Computed values

compound	symmetry	method	remark	result
La2Rh3AgAs4	P-4m2	r2SCAN meta-GGA	-	C_abs/V of a small sphere in water (400–700 nm) 17 μm²/μm³; C_abs/V of a small sphere in water (700–1350 nm) 7.8 μm²/μm³
magnesium boron nitride (Mg3BN3)	P4/mmm	r2SCAN meta-GGA	without LO-TO splitting	highest optical phonon frequency at Γ 1777 cm-1